Simulation summary

When Rb2Cu2TiSe4 in C222 is calculated with HSE06 with spin-orbit coupling, the theoretical E_gap is 2.19 eV.